Q: What does PET-MAD-S 1.6 (machine-learned potential) give for B2PAs [P-4m2]?
A: The cell volume V is 50.50 Å³ and the number of formula units Z is 1.

Q: What does DFT (r2SCAN) give for Au₄AgMg₃ [P4/mmm]?
A: The unit cell volume (Z = 1) is 139.6 Å³.